Simulation summary

ordered InAs0.75P0.25 (P-43m), holes
functional: HSE06 + SOC
Seebeck coefficient S at T = 300 K and doping concentration 1e+18 cm⁻³: 444 μV/K
Seebeck coefficient S at T = 300 K and doping concentration 1e+19 cm⁻³: 253 μV/K
Seebeck coefficient S at T = 300 K and doping concentration 1e+20 cm⁻³: 102 μV/K
Seebeck coefficient S at T = 300 K and doping concentration 1e+21 cm⁻³: 39 μV/K

RbSbBrF3 (P-1), holes
functional: r2SCAN + SOC
remark: The holes are so heavy that they may hop rather than move in bands, which the calculation assumes
Seebeck coefficient S at T = 300 K and doping concentration 1e+18 cm⁻³: 739 μV/K
Seebeck coefficient S at T = 300 K and doping concentration 1e+19 cm⁻³: 541 μV/K
Seebeck coefficient S at T = 300 K and doping concentration 1e+20 cm⁻³: 342 μV/K
Seebeck coefficient S at T = 300 K and doping concentration 1e+21 cm⁻³: 137 μV/K

La2HfN2S2 (I4/mmm), holes
functional: r2SCAN + SOC
remark: The undoped crystal's own electrons and holes change the coefficient by 10 μV/K or more up to 10¹⁸ per cm³ at 900 K, and the second set's often at heavier doping and lower temperature too. Those values hang on the gap, and on giving electrons and holes the same relaxation time. r2SCAN usually makes a gap too narrow. HSE06 gives these bands a gap of 1.62 eV
Seebeck coefficient S at T = 300 K and doping concentration 1e+18 cm⁻³: 436 μV/K
Seebeck coefficient S at T = 300 K and doping concentration 1e+19 cm⁻³: 246 μV/K
Seebeck coefficient S at T = 300 K and doping concentration 1e+20 cm⁻³: 90 μV/K
Seebeck coefficient S at T = 300 K and doping concentration 1e+21 cm⁻³: 29 μV/K

Sr3P4 (Fdd2), electrons
functional: r2SCAN + SOC
remark: The undoped crystal's own electrons and holes change the coefficient by 10 μV/K or more up to 10¹⁸ per cm³ at 900 K, and the second set's often at heavier doping and lower temperature too. Those values hang on the gap, and on giving electrons and holes the same relaxation time. r2SCAN usually makes a gap too narrow. HSE06 gives these bands a gap of 1.49 eV
Seebeck coefficient S at T = 300 K and doping concentration 1e+18 cm⁻³: -506 μV/K
Seebeck coefficient S at T = 300 K and doping concentration 1e+19 cm⁻³: -312 μV/K
Seebeck coefficient S at T = 300 K and doping concentration 1e+20 cm⁻³: -154 μV/K
Seebeck coefficient S at T = 300 K and doping concentration 1e+21 cm⁻³: -52 μV/K

Li4Be3(PO4)3Cl (P-43n), holes
functional: r2SCAN + SOC
remark: The holes are so heavy that they may hop rather than move in bands, which the calculation assumes
Seebeck coefficient S at T = 300 K and doping concentration 1e+18 cm⁻³: 834 μV/K
Seebeck coefficient S at T = 300 K and doping concentration 1e+19 cm⁻³: 636 μV/K
Seebeck coefficient S at T = 300 K and doping concentration 1e+20 cm⁻³: 438 μV/K
Seebeck coefficient S at T = 300 K and doping concentration 1e+21 cm⁻³: 243 μV/K

2H-Ge0.5Si0.5, electrons
functional: HSE06 + SOC
Seebeck coefficient S at T = 300 K and doping concentration 1e+18 cm⁻³: -588 μV/K
Seebeck coefficient S at T = 300 K and doping concentration 1e+19 cm⁻³: -392 μV/K
Seebeck coefficient S at T = 300 K and doping concentration 1e+20 cm⁻³: -210 μV/K
Seebeck coefficient S at T = 300 K and doping concentration 1e+21 cm⁻³: -67 μV/K

CaP7 (P21/c), electrons
functional: r2SCAN + SOC
remark: The undoped crystal's own electrons and holes change the coefficient by 10 μV/K or more up to 10¹⁸ per cm³ at 900 K, and the second set's often at heavier doping and lower temperature too. Those values hang on the gap, and on giving electrons and holes the same relaxation time. r2SCAN usually makes a gap too narrow. HSE06 gives these bands a gap of 1.62 eV
Seebeck coefficient S at T = 300 K and doping concentration 1e+18 cm⁻³: -504 μV/K
Seebeck coefficient S at T = 300 K and doping concentration 1e+19 cm⁻³: -308 μV/K
Seebeck coefficient S at T = 300 K and doping concentration 1e+20 cm⁻³: -136 μV/K
Seebeck coefficient S at T = 300 K and doping concentration 1e+21 cm⁻³: -47 μV/K

lutetium tritelluride (Cmcm), electrons
functional: r2SCAN + SOC
remark: The undoped crystal's own electrons and holes change the coefficient by 10 μV/K or more up to 10²¹ per cm³ at 300 K, up to 10²¹ at 600 K and up to 10²¹ at 900 K, and the second set's often at heavier doping and lower temperature too. Those values hang on the overlap, and on giving electrons and holes the same relaxation time. r2SCAN can close a real gap
Seebeck coefficient S at T = 300 K and doping concentration 1e+18 cm⁻³: -4 μV/K
Seebeck coefficient S at T = 300 K and doping concentration 1e+19 cm⁻³: -4 μV/K
Seebeck coefficient S at T = 300 K and doping concentration 1e+21 cm⁻³: -2 μV/K

BaIn2O4 (P21/c), electrons
functional: HSE06
Seebeck coefficient S at T = 300 K and doping concentration 1e+18 cm⁻³: -333 μV/K
Seebeck coefficient S at T = 300 K and doping concentration 1e+19 cm⁻³: -152 μV/K
Seebeck coefficient S at T = 300 K and doping concentration 1e+20 cm⁻³: -42 μV/K

thortveitite-type scandium digermanate, holes
functional: HSE06 + SOC
remark: The holes are so heavy that they may hop rather than move in bands, which the calculation assumes
Seebeck coefficient S at T = 300 K and doping concentration 1e+18 cm⁻³: 782 μV/K
Seebeck coefficient S at T = 300 K and doping concentration 1e+19 cm⁻³: 584 μV/K
Seebeck coefficient S at T = 300 K and doping concentration 1e+20 cm⁻³: 386 μV/K
Seebeck coefficient S at T = 300 K and doping concentration 1e+21 cm⁻³: 194 μV/K

Sb2OSeS (C2/m), holes
functional: HSE06 + SOC
Seebeck coefficient S at T = 300 K and doping concentration 1e+18 cm⁻³: 619 μV/K
Seebeck coefficient S at T = 300 K and doping concentration 1e+19 cm⁻³: 421 μV/K
Seebeck coefficient S at T = 300 K and doping concentration 1e+20 cm⁻³: 226 μV/K
Seebeck coefficient S at T = 300 K and doping concentration 1e+21 cm⁻³: 59 μV/K

caesium permanganate (Pnma), electrons
functional: r2SCAN + SOC
remark: The electrons are so heavy that they may hop rather than move in bands, which the calculation assumes
Seebeck coefficient S at T = 300 K and doping concentration 1e+18 cm⁻³: -761 μV/K
Seebeck coefficient S at T = 300 K and doping concentration 1e+19 cm⁻³: -563 μV/K
Seebeck coefficient S at T = 300 K and doping concentration 1e+20 cm⁻³: -367 μV/K
Seebeck coefficient S at T = 300 K and doping concentration 1e+21 cm⁻³: -184 μV/K

BaZnO2 (Cmcm), holes
functional: r2SCAN + SOC
Seebeck coefficient S at T = 300 K and doping concentration 1e+18 cm⁻³: 673 μV/K
Seebeck coefficient S at T = 300 K and doping concentration 1e+19 cm⁻³: 475 μV/K
Seebeck coefficient S at T = 300 K and doping concentration 1e+20 cm⁻³: 277 μV/K
Seebeck coefficient S at T = 300 K and doping concentration 1e+21 cm⁻³: 88 μV/K

CaSb2Te4 (R-3m), holes
functional: r2SCAN + SOC
remark: The undoped crystal's own electrons and holes change the coefficient by 10 μV/K or more up to 10¹⁸ per cm³ at 600 K and up to 10¹⁹ at 900 K, and the second set's often at heavier doping and lower temperature too. Those values, of which some even have their sign reversed, hang on the gap, and on giving electrons and holes the same relaxation time. r2SCAN usually makes a gap too narrow. HSE06 gives these bands a gap of 0.53 eV
Seebeck coefficient S at T = 300 K and doping concentration 1e+18 cm⁻³: 336 μV/K
Seebeck coefficient S at T = 300 K and doping concentration 1e+19 cm⁻³: 176 μV/K
Seebeck coefficient S at T = 300 K and doping concentration 1e+20 cm⁻³: 81 μV/K

CaCuN (P42/mmc), electrons
functional: HSE06 + SOC
Seebeck coefficient S at T = 300 K and doping concentration 1e+18 cm⁻³: -529 μV/K
Seebeck coefficient S at T = 300 K and doping concentration 1e+19 cm⁻³: -342 μV/K
Seebeck coefficient S at T = 300 K and doping concentration 1e+20 cm⁻³: -168 μV/K
Seebeck coefficient S at T = 300 K and doping concentration 1e+21 cm⁻³: -30 μV/K

NaCl-type rubidium iodide, electrons
functional: r2SCAN + SOC
Seebeck coefficient S at T = 300 K and doping concentration 1e+18 cm⁻³: -355 μV/K
Seebeck coefficient S at T = 300 K and doping concentration 1e+19 cm⁻³: -170 μV/K
Seebeck coefficient S at T = 300 K and doping concentration 1e+20 cm⁻³: -49 μV/K